First-principles data

At the DFT (PBEsol) level, rhombohedral InYS2 (R-3m, No. 166) shows a computed bandgap energy of 0.88 eV.